hybrid DFT (HSE06) gives Ag2MgCl2Br2 (space group Cmmm) a unit cell volume (14 atoms) of 355.9 Å³.
PBE+D3(BJ) gives ZnHgNCl (space group P3m1) a conventional cell volume (Z = 1) of 84.62 Å³ and a volume per atom of 21.15 Å³.
r2SCAN+rVV10 gives MnMgO3 (space group R-3) a unit-cell volume (hexagonal axes, Z = 6) of 286.5 Å³.
r2SCAN+rVV10 predicts that NiNaSi (space group P4/nmm) has a volume of the conventional unit cell of 104.2 Å³, a number of formula units Z of 2 and a volume per atom of 17.36 Å³.
PET-MAD-S 1.6+D3(BJ) (machine-learned potential) predicts that BeZnSeTe (space group Pmm2) has a volume of the unit cell of 91.85 Å³, a number of formula units Z of 1 and a volume per atom of 22.96 Å³.
GFN1-xTB (tight binding) predicts that wurtzite CuCl (space group P63mc) has a unit cell volume (4 atoms) of 83.65 Å³ and a volume per atom of 20.91 Å³.
DFT (r2SCAN) predicts that Sr2ZrGe4O12 (space group P4/nbm) has a unit cell volume (38 atoms) of 525.5 Å³.
DFT-PBEsol gives ZrGe5Ta2C2 (space group I4/mmm) a conventional cell volume (20 atoms) of 310.4 Å³.
DFT (r2SCAN) gives La2MgNa (space group Pmm2) a unit cell volume (4 atoms) of 131.1 Å³.
r2SCAN+rVV10 predicts that W2HfO8 (space group P213) has a volume of the conventional unit cell of 765.2 Å³, a number of formula units Z of 4 and a volume per atom of 17.39 Å³.
hybrid DFT (HSE06) gives VCo (space group Pm-3m) a volume of the conventional unit cell (2 atoms) of 24.56 Å³.
MACE-MPA-0 (machine-learned potential) predicts that PtVSi (space group F-43m) has a cell volume V of 193.8 Å³, a number of formula units Z of 4 and a volume per atom of 16.15 Å³.
DFT (r2SCAN) predicts that Sc3Co2Ge3 (space group Cmcm) has a unit cell volume (Z = 4) of 527.0 Å³.
DFT-PBEsol predicts that AgPdY2 (space group P4/mmm) has a unit-cell volume of 87.51 Å³ and a number of formula units Z of 1.
r2SCAN+rVV10 gives Cu2TaTi2 (space group I4/mmm) a unit cell volume of 147.9 Å³ and a number of atoms in the cell of 10.
EAM (force field) predicts that AlNi2 (space group P-3m1) has a conventional cell volume of 65.13 Å³ and a number of formula units Z of 2.
DFT (r2SCAN) gives Bi3Sr7O2 (space group I4/mmm) a volume of the unit cell of 726.2 Å³ and a number of formula units Z of 2.
r2SCAN+rVV10 gives CrYbSb (space group P4/nmm) a unit cell volume (6 atoms) of 139.7 Å³.
DFT (r2SCAN) predicts that Fe4Cr2Ge (space group R-3m) has a cell volume (hexagonal axes) of 256.8 Å³, a number of atoms in the cell of 21 and a volume per atom of 12.23 Å³.
WC predicts that WC-type MoP has a unit cell volume (Z = 1) of 28.57 Å³.
rVV10 predicts that C3H20Cl2N2O5Pt (space group P-1) has a conventional cell volume (66 atoms) of 593.8 Å³.
DFT (r2SCAN) predicts that Cd2HgGd (space group Cmcm) has a cell volume V (Z = 4) of 378.1 Å³ and a volume per atom of 23.63 Å³.
EAM (force field) predicts that Co5Zr (space group P6/mmm) has a volume of the conventional unit cell (Z = 1) of 77.45 Å³ and a volume per atom of 12.91 Å³.
vdW-DF3-opt2 predicts that CaSb4Te7 (space group P-3m1) has a cell volume (12 atoms) of 390.7 Å³.
DFT-PBEsol predicts that ZrRb2Cl4Br2 (space group I4/m) has a unit-cell volume (18 atoms) of 552.0 Å³ and a volume per atom of 30.67 Å³.
PET-MAD-S 1.6 (machine-learned potential) gives SbSO (space group I4/mmm) a unit cell volume of 209.7 Å³ and a number of atoms in the cell of 12.
TM predicts that Al2PN (space group P4/mmm) has a unit-cell volume of 49.17 Å³ and a number of atoms in the cell of 4.
r2SCAN+rVV10 predicts that ScHO2 (space group Cmc21) has a unit cell volume (16 atoms) of 167.5 Å³.
DFT (r2SCAN) gives Zr2CCl2 (space group P-3m1) a unit cell volume (Z = 1) of 95.20 Å³.
PET-OMat-S (machine-learned potential) gives Ga2NiCo (space group Pm) a volume of the conventional unit cell (4 atoms) of 50.86 Å³ and a volume per atom of 12.71 Å³.
AM05 predicts that AlCrLu2O6 (space group P4/mmm) (remark: not the ground state) has a cell volume (10 atoms) of 102.0 Å³.
MACE-MPA-0 (machine-learned potential) gives Pt3Au2Cu (space group C2/m) a unit cell volume of 189.3 Å³ and a number of formula units Z of 2.